Calculated properties

Formula & Space group & Case & Method & Remark & Result \\
\hline
ZnInGaO4 & R3m & K(i) & HSE06 & - & (+1/0) donor level above the valence band 3.00 eV; (+1/0) donor level below the conduction band 0.03 eV \\
NH4ScAs2O7 & P21/c & Mg on Sc's site & HSE06 & further charges may be stable; The perfect crystal gains by a distortion that a defect or a carrier set off in another calculation, so it is probably unstable at 0 K, and these numbers are for the undistorted form & (+1/0) donor level above the valence band 0.81 eV; (+1/0) donor level below the conduction band 5.08 eV; (0/-1) acceptor level above the valence band 0.97 eV; (0/-1) acceptor level below the conduction band 4.92 eV \\
LiAsF6 & R-3 & V(F) & r²SCAN with HSE06 band edges & - & (+1/0) donor level above the valence band 4.70 eV; (+1/0) donor level below the conduction band 3.68 eV; (0/-1) acceptor level above the valence band 5.78 eV; (0/-1) acceptor level below the conduction band 2.59 eV \\
NaTa3O8 & Ibam & O(i) & HSE06 & - & (+3/+2) triple donor level above the valence band 0.25 eV; (+3/+2) triple donor level below the conduction band 3.98 eV; (+2/0) transition level above the valence band 1.03 eV; (+2/0) transition level below the conduction band 3.20 eV; (0/-2) transition level above the valence band 3.01 eV; (0/-2) transition level below the conduction band 1.22 eV \\